DFT results

lanthanum hafnate (110)/rhodium(110) interface by r²SCAN+rVV10 (remark: this method missed its lab check) → normal component of the film's electronic dielectric tensor 4.33